DFT results

Compound  Space group  Method  Remark  Result
red lead (O₄Pb₃)  -  r2SCAN with spin–orbit coupling  -  undoped conductivity over relaxation time (900 K) 0.00089 ×10¹⁸ per Ω m s
Ag₂La₂O₂SeTe  P4mm  HSE06 with spin–orbit coupling  -  undoped conductivity over relaxation time (a, 900 K) 4.4e-05 ×10¹⁸ per Ω m s; undoped conductivity over relaxation time (c, 900 K) 2.6e-05 ×10¹⁸ per Ω m s
Ag2GeS3  Cmc21  r2SCAN with spin–orbit coupling  The undoped crystal's own electrons and holes change the coefficient by 10 μV/K or more up to 10¹⁸ per cm³ at 900 K, and the second set's often at heavier doping and lower temperature too. Those values hang on the gap, and on giving electrons and holes the same relaxation time. r2SCAN usually makes a gap too narrow. HSE06 gives these bands a gap of 1.62 eV  undoped conductivity over relaxation time (a, 600 K) 0.00061 ×10¹⁸ per Ω m s; undoped conductivity over relaxation time (a, 900 K) 0.021 ×10¹⁸ per Ω m s; undoped conductivity over relaxation time (b, 600 K) 0.00054 ×10¹⁸ per Ω m s; undoped conductivity over relaxation time (b, 900 K) 0.019 ×10¹⁸ per Ω m s; undoped conductivity over relaxation time (c, 600 K) 0.00083 ×10¹⁸ per Ω m s; undoped conductivity over relaxation time (c, 900 K) 0.030 ×10¹⁸ per Ω m s
SnSr₂  Pnma  HSE06 with spin–orbit coupling  -  undoped conductivity over relaxation time (300 K) 2.2e-05 ×10¹⁸ per Ω m s; undoped conductivity over relaxation time (600 K) 0.016 ×10¹⁸ per Ω m s; undoped conductivity over relaxation time (900 K) 0.20 ×10¹⁸ per Ω m s
SSn  Cmc2₁  HSE06 with spin–orbit coupling  -  undoped conductivity over relaxation time (900 K) 0.0014 ×10¹⁸ per Ω m s
As₂Ba₅OS  Cmc2₁  HSE06 with spin–orbit coupling  -  undoped conductivity over relaxation time (a, 600 K) 0.00014 ×10¹⁸ per Ω m s; undoped conductivity over relaxation time (a, 900 K) 0.0089 ×10¹⁸ per Ω m s; undoped conductivity over relaxation time (b, 600 K) 1.5e-05 ×10¹⁸ per Ω m s; undoped conductivity over relaxation time (b, 900 K) 0.00081 ×10¹⁸ per Ω m s; undoped conductivity over relaxation time (c, 600 K) 7.2e-05 ×10¹⁸ per Ω m s; undoped conductivity over relaxation time (c, 900 K) 0.0050 ×10¹⁸ per Ω m s
Cu₂GaInTe₄  I4̄  HSE06 with spin–orbit coupling  -  undoped conductivity over relaxation time (600 K) 0.00016 ×10¹⁸ per Ω m s; undoped conductivity over relaxation time (900 K) 0.0081 ×10¹⁸ per Ω m s
RhSi  P2₁/c  HSE06 with spin–orbit coupling  -  undoped conductivity over relaxation time (third, 300 K) 19 ×10¹⁸ per Ω m s; undoped conductivity over relaxation time (third, 600 K) 21 ×10¹⁸ per Ω m s; undoped conductivity over relaxation time (third, 900 K) 26 ×10¹⁸ per Ω m s